Formula	Space group	Functional	Single-crystal elastic constant C15 [GPa]
SrSnF₆	R-3	r2SCAN meta-GGA	-2.5